Calculated properties

Y3ScGa2 (space group Ibam) was studied in r²SCAN, where its C44 equals 38.7 GPa, its C55 equals 21.5 GPa and its C66 equals 38.9 GPa. Ba4NiZn3 (space group Pmm2) was studied in r²SCAN, where its hyperbolic bandwidth equals 0.00 eV and its mean interband ε″ (800–2500 nm) equals 33. Within r²SCAN+U, NpWO6 (space group Pc) is found to have a volume per atom of 15.0 Å³ per atom. A Sc–Si defect pair (Sc(Si)–Si(C)) in 4H-silicon carbide was studied in HSE06, where its metastable triple donor level (+3/+2) above E_v equals 1.01 eV, its metastable triple donor level (+3/+2) below E_c equals 2.13 eV, its metastable double donor level (+2/+1) above E_v equals 0.79 eV and its metastable double donor level (+2/+1) below E_c equals 2.35 eV. P6/mmm YGa2(10-11) on Fd-3m MgAl2O4(110) was studied in r²SCAN+rVV10 with HSE06 band edges (remark: this method failed a lab check: a barrier's change between two metals on one substrate), where its Schottky barrier to the conduction band equals 3.12 eV and its Schottky barrier to the valence band equals 4.15 eV. Within r²SCAN+rVV10, anti-K2NiF4-type Sr4Sb2O is found to have a volumetric mass density of 4.79 g/cm^3, a decomposition energy (negative if stable) of -78 meV per atom and an atomisation energy per atom of 4.16 eV atom⁻¹. Within r²SCAN, Fe3AlSi2 (space group P6/mmm) is found to have a volumetric mass density of 5.15 g/cm^3, a decomposition energy (negative if stable) of 84 meV per atom, an atomisation energy per atom of 4.69 eV atom⁻¹ and an electronic DOS g(E_F) of 0.28 per eV per atom. Eu-151 Moessbauer spectrometry of EuUTe4 (space group Imm2) was studied in r²SCAN+rVV10, where its Eu isomer shift relative to EuF3 equals -8.3 mm/s, its quadrupolar coupling constant at the Eu nucleus equals 2.14 mm/s, its principal EFG component V_zz at the Eu site equals 1.71 ×10²¹ V/m² and its EFG asymmetry (Eu) equals 0.84. Within EAM (force field), TaWMo2 (space group Cmmm) is found to have a lowest optical phonon frequency at Γ (imaginary shown as negative) of 78.02 cm^-1. A Mn interstitial defect in diamond (carbon) was studied in DD-RSH-CAM, where its zero-phonon energy for electron capture at a centre of charge +1 equals 3.45 eV, its reorganization energy for electron capture by the q = +1 defect equals 0.35 eV, its mean phonon energy of the q → q − 1 electron-capture transition with q = +1 equals 44 meV, its lower bound on the Huang–Rhys factor S for electron capture in charge state +1 equals 8.0, its classical barrier for electron capture by multiphonon emission at a center of charge +1 equals 6.91 eV and its PL band maximum ħω_max for radiative capture of a CBM electron in charge state +1 equals 3.10 eV. the (100) BaSrW2O8 surface (space group I-4m2) (slab thickness = 3.9 Å) was studied in PBEsol, where its surface energy γ equals 0.32 J/m^2. Within r²SCAN, the (001) BiSc2O2 surface (space group I4/mmm) is found to have an E_ad (intact H2, r2SCAN) of -0.09 eV. Ca3Ti2O7(110) [Cmc2_1] covered by YSi2(10-11) [P6/mmm] was studied in r²SCAN+rVV10 (remark: this method failed a lab check: work of separation), where its ideal work of separation equals 0.975 J/m^2. K4CdP2 (space group R-3m) was studied in HSE06, where its calculated energy gap equals 1.48 eV. Within HSE06+SOC, mobile holes (h⁺) in CdAl4As4S (space group R3m) is found to have a thermopower S with 1e+18 carriers/cm³ at 300 K of 418 μV K⁻¹, a thermopower S with 1e+19 carriers/cm³ at 300 K of 226 μV K⁻¹, a thermopower S with 1e+20 carriers/cm³ at 300 K of 88 μV K⁻¹ and a thermopower S with 1e+21 carriers/cm³ at 300 K of 39 μV K⁻¹. As measured, Al0.8Ga0.2Sb (alloy, F-43m) has a band gap of 1.49 eV (300 K, cast ingot, p-type 8.6e17 to 2.8e18 cm-3, optical). Within r²SCAN, the (100) surface of GaAl4Sb5 (space group I-4m2) (6.5 Å film) is found to have a calculated lowest direct bandgap of 0.710 eV. CuNpO4 (space group P21/c) was studied in r²SCAN shifted to the HSE06 gap, where its refractive index n for 589 nm light polarised at 7° to the c axis equals 2.31, its refractive index n along [010] at λ = 589 nm equals 2.43 and its refractive index at 589 nm for light polarized almost perpendicular to the bc plane equals 2.58. Within r²SCAN, SrZnPF (space group P4/nmm) (temp. 300 K) is found to have a cubic anharmonic force as a percentage of the harmonic force at classical thermal displacements of 21, a percent of heat-carrying phonon scattering due to four-phonon processes of 8 and an off-diagonal contribution to lattice thermal conductivity in percent of 3. a-W77Zr13B10 (at.%) was studied in r²SCAN (remark: a learned potential made the glass; not converged), where its Seebeck coefficient α (T = 300 K) equals 1.4 μV K⁻¹. Within r²SCAN+rVV10, Ba3GeO (space group Imma) (remark: has imaginary modes; may be too low, without LO-TO splitting) is found to have a maximum phonon frequency of 320 cm^-1. Zr2Si2TeS (space group P4mm) was studied in r²SCAN, where its C11 equals 228 GPa, its C12 equals 47.2 GPa, its C13 equals 39.3 GPa, its C33 equals 65.2 GPa, its C44 equals 53.6 GPa and its C66 equals 101 GPa. Within r²SCAN, Ti2Rh3Ge (space group Cmmm) is found to have an ε_1 at 633 nm of 12 and an imaginary part of the relative permittivity at 633 nm of 24. Ca2AuO2Cl (space group R-3m) was studied in r²SCAN shifted to the HSE06 gap, where its static refractive index n(0) equals 1.99, its clamped-ion dielectric permittivity ε(∞) equals 3.97, its index of refraction at 589 nm equals 2.06, its long-wavelength birefringence equals 0.039, its birefringence Δn at 589 nm equals 0.066 and its Abbe number V_d equals 19. Fr2RbVF6 (space group R-3m) was studied in r²SCAN+U, where its average net Bader charge per Fr atom equals 0.94 e, its average net Bader charge per Rb atom equals 0.90 e, its average net Bader charge per V atom equals 2.11 e and its average net Bader charge per F atom equals -0.81 e.